Computed values

[r²SCAN] La1 Ru2 Si1 (#63), at 4 GPa: distance from silicon to the furthest atom in its first coordination sphere = 2.464 Å, ΔV/V = -2.666 %